First-principles data

Q: What does r2SCAN+rVV10 give for monoclinic ordered Sr$_{0.5}$Ca$_{0.5}$SbAs (space group Pm, #6)?
A: The unit cell volume (6 atoms) is 163.1 Å³.

Q: What does r2SCAN+rVV10 give for Ba3Cd2In3 (space group Cmcm)?
A: The unit cell volume (32 atoms) is 1079 Å³.

Task: estimate the DFT-r2SCAN result for CsBaBi (space group Pnma).
Answer: conventional cell volume (Z = 4) 610.4 Å³

Q: What does SevenNet-l3i5 (machine-learned potential) give for Mg2CdSnSe4 (space group Fmmm)?
A: The cell volume V is 1501 Å³, the number of formula units Z is 8 and the volume per atom is 23.46 Å³.

Q: What does DFT-PBEsol give for tetragonal AgCd$_2$GaTe$_4$ (space group I$\bar{4}$2m, #121)?
A: The unit cell volume is 512.2 Å³, the number of atoms in the cell is 16 and the volume per atom is 32.02 Å³.

Q: What does DFT-PBEsol give for tetragonal BLiSe$_2$ (space group I$\bar{4}$2d, #122)?
A: The unit cell volume is 278.3 Å³ and the number of atoms in the cell is 16.

Q: What does PET-OMAD-S (machine-learned potential) give for monoclinic GaN$_2$Sc (space group Cm, #8)?
A: The unit cell volume is 197.6 Å³ and the number of formula units Z is 4.

Task: estimate the PET-MAD-S 1.6 (machine-learned potential) result for MgAg2 (space group C2/c).
Answer: cell volume V (Z = 4) 213.3 Å³

Q: What does DFT-PBEsol give for tetragonal RuTa$_2$W$_2$ (space group I4/mmm, #139)?
A: The cell volume V (Z = 2) is 159.6 Å³.

Task: estimate the PET-OMAD-S (machine-learned potential) result for orthorhombic GeO$_6$Si$_2$ (space group C222, #21).
Answer: cell volume V (Z = 2) 264.0 Å³

Task: estimate the MACE-MPA-0 (machine-learned potential) result for monoclinic Ba$_4$Bi$_3$PZn$_2$ (space group Cm, #8).
Answer: unit cell volume 721.9 Å³, number of atoms in the cell 20 and volume per atom 36.09 Å³

Task: estimate the HSE06+D3 result for trigonal FHOZn (space group P$\bar{3}$m1, #164).
Answer: cell volume V (Z = 2) 76.16 Å³ and volume per atom 9.520 Å³

Task: estimate the r2SCAN+rVV10 result for tetragonal AsSiTe$_2$Zr$_2$ (space group P$\bar{4}$m2, #115).
Answer: unit-cell volume (6 atoms) 139.7 Å³

Task: estimate the DFT-PBE result for tetragonal CoGe$_3$La (space group I4mm, #107).
Answer: unit-cell volume 189.3 Å³ and number of formula units Z 2

Task: estimate the r2SCAN+rVV10 result for trigonal Cu$_3$NiTe$_8$ (space group P$\bar{3}$m1, #164).
Answer: cell volume (Z = 1) 276.0 Å³ and volume per atom 23.00 Å³

Q: What does DFT-r2SCAN give for cubic F$_6$GeTl$_2$ (space group Fm$\bar{3}$m, #225)?
A: The cell volume is 614.5 Å³, the number of atoms in the cell is 36 and the volume per atom is 17.07 Å³.

Task: estimate the PET-OMAD-S (machine-learned potential) result for monoclinic In$_3$SSe (space group P2/m, #10).
Answer: volume of the conventional unit cell (Z = 2) 246.6 Å³

Q: What does MACE-MPA-0 (machine-learned potential) give for orthorhombic Al$_3$CuNi$_2$ (space group Cmmm, #65)?
A: The unit cell volume (12 atoms) is 147.4 Å³.

Task: estimate the DFT-PBEsol result for trigonal ordered Cd$_{0.5}$Zn$_{0.5}$Se (space group P3m1, #156).
Answer: unit cell volume 303.6 Å³, number of atoms in the cell 12 and volume per atom 25.30 Å³

Task: estimate the rMS-RPBEl result for rhombohedral GaIn$_4$PSb$_4$ (space group R3m, #160).
Answer: cell volume (hexagonal axes) 976.1 Å³, number of formula units Z 3 and volume per atom 32.54 Å³

Task: estimate the DFT-HSE06 result for orthorhombic AsBi$_3$Ca$_8$O$_2$ (space group Amm2, #38).
Answer: volume of the unit cell 723.4 Å³ and number of formula units Z 2

Task: estimate the DFT-PBEsol result for Fe5Sb3As (space group Imm2).
Answer: volume of the unit cell 273.8 Å³ and number of formula units Z 2

Q: What does WC give for AuZn (space group I41/amd)?
A: The volume of the unit cell (Z = 4) is 124.2 Å³ and the volume per atom is 15.52 Å³.

Task: estimate the MEAM (force field) result for V5Co8 (space group R-3m).
Answer: cell volume (hexagonal axes, 39 atoms) 462.0 Å³